DFT results

MgSeO₄ [Cmcm], C_O defect, site 8g at 0.25 0.47 0.25, in equilibrium with the phases into which the crystal would decompose; r²SCAN with HSE06 band edges; formation energy at the VBM for charge state +2 1.13 eV; formation energy at the VBM for charge state +1 3.11 eV; formation energy at the VBM for charge state 0 8.07 eV; formation energy at the VBM for charge state -1 14.11 eV; formation energy at the VBM for charge state -2 19.71 eV
C₄H₈Cl₄NOP [P2₁/c]; r²SCAN+rVV10; hull distance 156 meV per atom; cohesive energy per atom 3.95 eV per atom; calculated density 1.86 g/cm³
Co₂ZnAl₃ [P4/mmm]; r²SCAN; ρλ figure of merit along the worst transport axis 54.1 ×10⁻¹⁶ Ω m²
Rb₄ZnSb₂ [R-3m]; AK13; direction-averaged hole mass m_h (harmonic mean) 3.448 m0
cubic CrN(100) deposited on tetragonal CdGeAs₂(100); r²SCAN+rVV10; work of interfacial separation 1.15 J/m²; shortest interatomic distance across the interface 2.04 Å; interfacial dipole shift -0.510 eV
Al₄₀O₆₀ glass, Rh_Al defect; HSE (remark: this method failed its lab check; a learned potential made the glass); σ of ε(+1/0) − E_VBM over sites 0.22 eV; σ of ε(0/-1) − E_VBM over sites 0.43 eV; σ of ε(-1/-2) − E_VBM over sites 0.60 eV
NdSbO4 [P21/c]; r²SCAN; Nd a-axis RMS displacement at 298 K 0.084 Å; rms displacement of Nd along the b axis at 298 K 0.067 Å; rms displacement of Nd along c at 298 K 0.060 Å; Sb a-axis RMS displacement at 298 K 0.058 Å; rms displacement of Sb along the b axis at 298 K 0.058 Å; rms displacement of Sb along c at 298 K 0.052 Å
Mg3W5Ag2 [Cmme]; r²SCAN; net magnetic moment μ 0.00 μB/atom